Calculated properties

HSE06 gives chlorine on the oxygen site in amorphous Zr18.18Al18.18O63.64 (average over sites, Fermi level at the valence band maximum, referenced to the Cl2 and O2 molecules) (remark: this method failed its lab check; a learned potential made the glass) a formation energy for q = +1 of 0.13 eV.
r2SCAN gives interstitial H in amorphous SnO2 (mean over sites, Fermi level at the valence band's top, against H2 molecules) (remark: the same calculation in HSE06 failed its lab check; a learned potential made the glass; only 1 of 6 sites gave a value) a formation energy for q = -1 of 1.46 eV.
HSE06 gives a hydrogen interstitial in amorphous Hf33.33O66.67 (mean of the individual site values, E_F at the valence band top, Δμ = 0 relative to the H2 molecule) (remark: this method failed its lab check; a learned potential made the glass; the carrier often lies away from the defect) a formation energy for q = 0 of 1.68 eV.
r2SCAN gives a copper interstitial in amorphous La40O60 (site average, E_F = E_v, relative to fcc Cu metal) (remark: the same calculation in HSE06 failed its lab check; a learned potential made the glass) a formation energy for q = +3 of -2.38 eV, a formation energy for q = +2 of -1.99 eV, a formation energy for q = +1 of -1.16 eV, a formation energy for q = 0 of 2.06 eV and a formation energy for q = -1 of 4.98 eV.
r2SCAN predicts that bromine on the nitrogen site in amorphous Si40N40O20 (site average, E_F = 0 at the valence band edge, reference phases: solid Br2, N2 molecule) (remark: the same calculation in HSE06 failed its lab check in oxides; a learned potential made the glass; a lower structure may be missing) has a formation energy for q = +2 of 1.57 eV, a formation energy for q = +1 of 2.38 eV, a formation energy for q = 0 of 2.59 eV and a formation energy for q = -1 of 5.47 eV.
r2SCAN predicts that chlorine on the oxygen site in amorphous Sr20Ti20O60 (average over sites, Fermi level at the valence band maximum, referenced to the Cl2 and O2 molecules) (remark: the same calculation in HSE06 failed its lab check; a learned potential made the glass) has a formation energy for q = +1 of -0.55 eV, a formation energy for q = 0 of 2.62 eV and a formation energy for q = -1 of 6.15 eV.
r2SCAN predicts that hydrogen on the oxygen site in amorphous Si33.33O66.67 (average over sites, Fermi level at the valence band maximum, referenced to the H2 and O2 molecules) (remark: the same calculation in HSE06 failed its lab check; a learned potential made the glass) has a formation energy for q = +1 of 2.75 eV, a formation energy for q = 0 of 6.40 eV and a formation energy for q = -1 of 10.94 eV.
r2SCAN predicts that interstitial O in amorphous Al3O3N (mean over sites, Fermi level at the valence band's top, against O2 molecules) (remark: the same calculation in HSE06 failed its lab check in oxides; a learned potential made the glass) has a formation energy for q = +1 of -1.73 eV, a formation energy for q = 0 of -0.88 eV, a formation energy for q = -1 of 0.52 eV and a formation energy for q = -2 of 1.82 eV.
r2SCAN gives hydrogen on the oxygen site in amorphous Ti33.33O66.67 (average over sites, Fermi level at the valence band maximum, referenced to the H2 and O2 molecules) (remark: the same calculation in HSE06 failed its lab check; a learned potential made the glass) a formation energy for q = +1 of 1.46 eV, a formation energy for q = 0 of 4.30 eV and a formation energy for q = -1 of 7.24 eV.